Calculated properties

With PBEsol, we obtain for tetragonal KLaO6TiZr (I-4, no. 82) a unit-cell volume (Z = 2) of 253.8 Å³.

Calculations on NaK2Br3 (I4/mmm) with LDA yield a unit-cell volume (Z = 2) of 357.3 Å³.

With AM05, we obtain for orthorhombic CuI5NaRb3 (Imm2, no. 44) a unit-cell volume of 801.6 Å³, a number of formula units Z of 2 and a volume per atom of 40.08 Å³.

Calculations on Ca2AgAuP2 (P-6m2) with LDA yield a unit-cell volume (6 atoms) of 117.2 Å³.

With LAK, we obtain for tetragonal GePbS2 (P4/mmm, no. 123) a unit-cell volume of 101.3 Å³, a number of atoms in the cell of 4 and a volume per atom of 25.32 Å³.

Calculations on tetragonal O4SbV (I-4m2, no. 119) with PET-OMat-S (machine-learned potential) (remark: not the ground state) yield a unit-cell volume (Z = 2) of 155.1 Å³.

With r²SCAN+rVV10, we obtain for tetragonal KSbTe (P4/nmm, no. 129) a unit-cell volume of 221.9 Å³, a number of formula units Z of 2 and a volume per atom of 36.99 Å³.

With PBEsol, we obtain for trigonal BrClCu2 (P3m1, no. 156) a unit-cell volume of 81.44 Å³ and a number of atoms in the cell of 4.